| Compound | Space group | Functional | Result |
|---|---|---|---|
| In3PSb2 | Pmm2 | DFT (r2SCAN) | wavenumber of the lowest-lying optical phonon at the Brillouin zone centre (negative if imaginary) 35.14 cm-1; direction-averaged lattice contribution to the thermal conductivity at 300 K 9.401 W/(m K); average lattice thermal conductivity of the isotopically pure crystal at 300 K 9.433 W/(m K) |
| VHfB3 | Cmcm | DFT (r2SCAN) | absorptive part ε2 of the interband dielectric function averaged from 800 to 2500 nm 38 |